Simulation summary

DFT (PBEsol) gives lithium cobaltate (LiCoO2) in P4/mmm a volume of the conventional unit cell (Z = 1) of 31.06 Å³.
OFR2 gives Ta3Mn in P4/mmm a volume of the conventional unit cell of 63.57 Å³, a number of atoms in the cell of 4 and a volume per atom of 15.89 Å³.
HSEsol+SOC predicts that Ca4Pd4ZnHg in C2/m has a volume of the conventional unit cell of 429.8 Å³, a number of formula units Z of 2 and a volume per atom of 21.49 Å³.
DFT (PBEsol) gives Cs2Na2HgSb2 in R-3m a volume of the conventional unit cell (hexagonal axes) of 913.0 Å³ and a number of formula units Z of 3.
WC gives elemental silicon-III a volume of the conventional unit cell (16 atoms) of 289.6 Å³.
DFT (r2SCAN) predicts that Pd3AuZn in C2/c has a volume of the conventional unit cell of 302.8 Å³ and a number of atoms in the cell of 20.
DFT (r2SCAN) predicts that Ti2Pt3AuAl14 in I4/mmm has a volume of the conventional unit cell of 1333 Å³, a number of atoms in the cell of 80 and a volume per atom of 16.66 Å³.
DFT (r2SCAN) predicts that Cs4Sn2S5 in Cm has a volume of the conventional unit cell (22 atoms) of 869.4 Å³ and a volume per atom of 39.52 Å³.
rev-vdW-DF2 predicts that YCBr in C2/m has a volume of the conventional unit cell (12 atoms) of 256.3 Å³.
PET-MAD-S 1.6 (machine-learned potential) predicts that TaNb2Ge2 in P4/mbm has a volume of the conventional unit cell (Z = 2) of 165.6 Å³.
DFT (r2SCAN) predicts that Ca2PdPtIn12 in I4/mmm has a volume of the conventional unit cell (Z = 2) of 812.6 Å³.
optB88-vdW predicts that CdHgS2 in I-42d has a volume of the conventional unit cell (16 atoms) of 424.3 Å³ and a volume per atom of 26.52 Å³.
PET-OMAD-S (machine-learned potential) predicts that Ba2Mg2AlGa in Imma has a volume of the conventional unit cell of 728.4 Å³ and a number of atoms in the cell of 24.
MACE-MPA-0 (machine-learned potential) predicts that Nb2Mo3 in R-3m has a volume of the conventional unit cell (hexagonal axes) of 249.0 Å³, a number of formula units Z of 3 and a volume per atom of 16.60 Å³.
DFT (PBE) predicts that MnP-type nickel monogermanide has a volume of the conventional unit cell of 109.9 Å³, a number of atoms in the cell of 8 and a volume per atom of 13.74 Å³.
DFT (LDA) gives cubic gallium(III) antimonide a volume of the conventional unit cell of 222.2 Å³ and a number of atoms in the cell of 8.